First-principles data

When tetragonal Fe4Pt5Cu [No. 123] is calculated with r²SCAN, the conventional cell volume is 138.2 Å³, the number of atoms in the cell is 10 and the volume per atom is 13.82 Å³.
We ran PBE+U on rhombohedral Ni3TeO6 [No. 146] and found that its conventional cell volume (hexagonal axes, Z = 3) is 328.5 Å³.
We ran GGA-PBEsol on Ba2AlNbO6 [Fm-3m] and found that its conventional cell volume is 499.4 Å³, its number of formula units Z is 4 and its volume per atom is 12.49 Å³.
We ran r2SCAN+SOC on SnSi4 [R3m] and found that its conventional cell volume (hexagonal axes) is 684.4 Å³ and its number of formula units Z is 6.
We ran r²SCAN on tetragonal VCr3Pd12 [No. 123] and found that its conventional cell volume (16 atoms) is 235.5 Å³ and its volume per atom is 14.72 Å³.
We ran MACE-MPA-0 (machine-learned potential) on triclinic Sc3AuO6 [No. 2] and found that its conventional cell volume (Z = 1) is 118.8 Å³.
We ran rigid-ion Morse (force field) on trigonal TiO2 [No. 154] and found that its conventional cell volume (Z = 3) is 172.7 Å³.
When monoclinic Al4NPAs2 [No. 8] is calculated with GFN1-xTB (tight binding), the conventional cell volume (16 atoms) is 304.3 Å³ and the volume per atom is 19.02 Å³.
When orthorhombic Sc8AsPBi6 [No. 71] is calculated with SevenNet-l3i5 (machine-learned potential), the conventional cell volume (32 atoms) is 818.8 Å³ and the volume per atom is 25.59 Å³.
When orthorhombic Fe2PtCo [No. 47] is calculated with GGA-PBEsol, the conventional cell volume is 48.63 Å³, the number of formula units Z is 1 and the volume per atom is 12.16 Å³.
We ran LDA on TiWMoNi [F-43m] and found that its conventional cell volume is 223.1 Å³ and its number of atoms in the cell is 16.
We ran r2SCAN+rVV10 on orthorhombic Nb2NiSi2 [No. 71] and found that its conventional cell volume is 140.5 Å³ and its number of formula units Z is 2.